Simulation summary

[r2SCAN] MoN₄Sc₂ in Fd3̄m: mass density = 4.73 g/cm^3, signed distance to the hull of all other phases (positive above) = 120 meV atom⁻¹, E_coh per atom = 6.01 eV/atom
[r2SCAN+U] F₆SrTi in Fm3̄m: mass density = 2.63 g/cm^3, signed distance to the hull of all other phases (positive above) = 12 meV atom⁻¹